- CoInTeO5 (Pc): r2SCAN+U+rVV10 computed E_g^dir 1.85 eV
- Sb2InSn (P4/mmm): PBEsol+D3(BJ)-ATM+SOC (remark: doubtful: the k-mesh, or the interpolation on it, may be too coarse) density of states within about 0.2 eV of the Fermi energy 0.500 states/eV per atom, mean Fermi velocity ⟨v_F⟩ 8.297 10⁵ m/s
- TlBiCl4 (C2/c): r2SCAN + SOC VB spin splitting 0.00 meV, coefficient α of the SOC-induced valence-band spin splitting 0.00 eV Å, SOC-induced conduction-band spin splitting 0.00 meV, spin-splitting coefficient α_CB 0.00 eV Å
- ScCu2Si (Cmcm), (001) facet, 6.3 Å thick: HISS (remark: doubtful: it includes the strain energy of another functional's geometry) surface energy per unit area 1.61 J m-2
- AlGaTe3 (Cmc21): PET-OMat-S+D3(BJ) (machine-learned potential) incompressibility 31 GPa
- Pd7In3 (C2/m): r2SCAN meta-GGA average energy of a set of vacancies 0.91 eV
- V9Se8 (P1): r2SCAN meta-GGA number of electrons in occupied 3d states per V atom 3.9, centroid of the occupied V 3d PDOS (E_VBM = 0) -1.73 eV, number of electrons in occupied 4p states per Se atom 4.6, centroid of the occupied Se 4p PDOS (E_VBM = 0) -3.95 eV
- U2O2IBr (P4mm): r2SCAN+rVV10 largest spin magnetic moment in an atom-centered sphere 2.31 μ_B
- amorphous Hf42La31Al15Zr12 oxide: r2SCAN+rVV10 (remark: a learned potential made the glass) density ρ 7.14 g cm⁻³
- Bi3Te4O10Cl5 (C2/m): r2SCAN+rVV10 CB effective mass m_n* within the layers 0.51 m_e, electron DOS effective mass 1.7 m_e, effective density of states at the conduction band edge at 300 K 5.7e+19 cm^-3, energy difference between the first and second conduction bands 0.64 eV, effective mass of a hole (m*_h) 2.3 m_e, in-plane m_h* 1.5 m_e
- Ni2Si/Si(100) interface, with In segregated at the interface: r2SCAN with HSE06 band edges (remark: this method failed its lab check) electron barrier height 0.62 eV, hole barrier height 0.49 eV
- La2Pt6InB (R-3m): r2SCAN meta-GGA optical reflectivity R at 450 nm 46 %, optical reflectivity R at 550 nm 52 %, optical reflectivity R at 633 nm 52 %, optical reflectivity R at 650 nm 53 %
- (NH4)2NaVF6 (C2/m): r2SCAN+U magnetic moment on the vanadium atom 1.53 μ_B
- In4As3P (Pmm2), In-site Mg, at (0, 0.5, 0.02) on the 1b Wyckoff position: r2SCAN+rVV10 with HSE06 band edges E(0/1-) - E_VBM 0.02 eV, E_CBM - E(0/1-) 0.62 eV
- AuScHfO5 (P21): r2SCAN meta-GGA computed E_g^dir 2.43 eV
- Nb3I7Br (Cm): r2SCAN+rVV10 E_exf per unit area 16.4 meV Å⁻², E_exf 74 meV/atom, interlayer binding energy for an energetically more favourable stacking 16.7 meV Å⁻²
- C12H20N10O6Zn (P-1): r2SCAN+rVV10 effective electron mass at 10° to the a direction 12 m_e, conduction-band effective mass at 21° from [011] 14 m_e
- ScPd5Cu2 (Pbam): r2SCAN meta-GGA plasma frequency ω_p 4.07 eV, Fermi-surface rms average of v_F 6.16 ×10⁵ m/s, product of resistivity and mean free path 19.3 ×10⁻¹⁶ Ω m², lowest plasma frequency ω_p 3.26 eV, max. plasma freq. 4.70 eV, product of resistivity and electron mean free path along the most favourable axis 15.6 ×10⁻¹⁶ Ω m²
- CdSnAs2(110) grown on CuGaTe2(110): r2SCAN+rVV10 with HSE06 band edges (remark: not checked against measurements) VBO (CdSnAs2 relative to CuGaTe2) -0.07 eV, CBO (CdSnAs2 relative to CuGaTe2) -1.08 eV
- Sr3SiO (Pnma), La on Sr's site: a hydrogen-like model (on r2SCAN+rVV10's band mass) (remark: a hydrogen-like estimate) La donor ionization energy 0.00 eV, deepest defect energy level (above the VBM or below the CBM, whichever is closer) 0.00 eV
- Cd4ZnSe5 (I-4), biaxially strained by -3.6% in the (001) plane: HSE06 hybrid DFT computed band gap E_g 1.57 eV
- CaBi3Ru4O14 (C2): r2SCAN meta-GGA resistivity–mean free path product along the worst axis 81.9 ×10⁻¹⁶ Ω m², degree of transport spin polarisation 1 %
- Zn2SeCl2 (P-3m1): r2SCAN+D3(BJ) (remark: without LO-TO splitting) highest Γ-point phonon frequency 266 cm^-1
- In24IrAs7Se48 (P1): r2SCAN+rVV10 cell volume per atom 27.3 A^3/atom